Computed values

[DFT-r2SCAN] RhLaGe [P2_1/c]: energy above the convex hull = 0.0 meV atom⁻¹, cohesion energy = 5.40 eV/atom, total DOS at the Fermi energy = 0.27 per eV per atom, bare Sommerfeld coefficient = 1.92 mJ/(mol K²), density = 7.95 g/cm³
[DFT-r2SCAN] AuAgLaGe2 [I-4m2]: energy above the convex hull = 0.0 meV atom⁻¹, cohesion energy = 4.19 eV/atom, total DOS at the Fermi energy = 0.26 per eV per atom, bare Sommerfeld coefficient = 3.10 mJ/(mol K²), density = 9.38 g/cm³, formation energy with SOC = -0.597 eV/atom
[r2SCAN+rVV10] amorphous Al48La23B16Si13 oxynitride with 31% N (remark: a learned potential made the glass): phonon contribution to the entropy at room temperature = 1.88 k_B per atom, zero-point energy = 91.3 meV atom⁻¹
[r2SCAN+rVV10] amorphous B56Si22H14O8 at 1.694 g/cm³ (remark: a learned potential made the glass): phonon contribution to the entropy at room temperature = 1.35 k_B per atom, zero-point energy = 123 meV atom⁻¹